According to r2SCAN+rVV10, tetragonal AgSnSiSe4 in I-4 has a J_s of 0.035 T and a spin polarization ratio at the Fermi level of -11 %.
At the r2SCAN+rVV10 shifted to the HSE06 gap level, CrGeSe3 in P21/m shows a calculated onset energy in excess of the band gap E_g of 0.99 eV, a direct absorption onset at α = 10 μm⁻¹ of 1.30 eV, a direct contribution to the absorption coefficient at 589 nm of 45 per μm and an ideal solar cell efficiency for a 0.5 μm thick absorber with direct absorption only of 0.4 %.
According to r²SCAN, LaGa4Al in Cmcm has a perceptual lightness L* of 88, a CIE 1976 a* coordinate of 0.00, a yellowness (b*) of 4 and a C* (CIELAB color) of 4.
At the r²SCAN level, La2Mg16Pd in R3m shows an enthalpy of formation of -0.12 eV atom⁻¹.